La2Pd3PtSi4 [P-4m2]; r²SCAN; states at the Fermi level per eV per atom of its element (La 5d): 0.76; states at the Fermi level per eV per atom of its element (La 4f): 0.085; states at the Fermi level per eV per atom of its element (Pd 4d): 0.23; states at the Fermi level per eV per atom of its element (Pt 5d): 0.50; states at the Fermi level per eV per atom of its element (Si 3p): 0.42
Ni4TiS4 [I-42m]; r²SCAN; states at the Fermi level per eV per atom of its element (Ni 3d): 0.99; states at the Fermi level per eV per atom of its element (Ti 3d): 0.41; states at the Fermi level per eV per atom of its element (S 3p): 0.38
MnRhPdGe [I-4m2]; r²SCAN; states at the Fermi level per eV per atom of its element (Mn 3d): 0.20; states at the Fermi level per eV per atom of its element (Rh 4d): 0.52; states at the Fermi level per eV per atom of its element (Pd 4d): 0.20; states at the Fermi level per eV per atom of its element (Ge 4s): 0.047; states at the Fermi level per eV per atom of its element (Ge 4p): 0.34
CeIrGe [Pnma]; r²SCAN; states at the Fermi level per eV per atom of its element (Ce 5d): 0.47; states at the Fermi level per eV per atom of its element (Ce 4f): 2.32; states at the Fermi level per eV per atom of its element (Ir 5d): 0.43; states at the Fermi level per eV per atom of its element (Ge 4s): 0.026; states at the Fermi level per eV per atom of its element (Ge 4p): 0.47